Calculated properties

Q: What does r2SCAN meta-GGA give for a-Ga<sub>17.5</sub>Zn<sub>10.8</sub>Si<sub>6.4</sub>Sn<sub>5.2</sub>O<sub>60.2</sub> (remark: a learned potential made the glass)?
A: The static dielectric constant ε<sub>0</sub> is 10.362.

Q: What does r2SCAN meta-GGA give for a-Zr<sub>22.2</sub>Mg<sub>16.7</sub>O<sub>61.1</sub> (remark: a learned potential made the glass)?
A: The static dielectric constant ε<sub>0</sub> is 18.167.

Q: What does r2SCAN meta-GGA give for a-La<sub>21.2</sub>Si<sub>18</sub>O<sub>46.8</sub>N<sub>14</sub> (remark: a learned potential made the glass)?
A: The static dielectric constant ε<sub>0</sub> is 16.491.

Q: What does r2SCAN meta-GGA give for a-Zn<sub>31.2</sub>Ga<sub>9</sub>Sn<sub>5</sub>O<sub>54.8</sub> (remark: a learned potential made the glass)?
A: The static dielectric constant ε<sub>0</sub> is 13.645.